Calculated properties

Within r2SCAN with spin–orbit coupling, Zr₂ThCa₃N₆ [C2/m] is found to have a valence-band split-off energy of 0.14 eV, a VB spin splitting of 0.00 meV, a k-linear spin-splitting coefficient of the valence band of 0.00 eV Å, a spin-splitting energy ΔE (CB) of 0.00 meV and a SOC-induced spin-splitting parameter α (conduction band) of 0.00 eV Å.
A vacant selenium site (VSe) in ordered Mg₀.₅Cd₀.₅Te₀.₅Se₀.₅ [R3m] (in the growth that favours it most) was studied in r2SCAN+rVV10 with HSE06 band edges (remark: further charges may be stable), where its defect formation enthalpy with the Fermi energy at midgap equals 1.77 eV.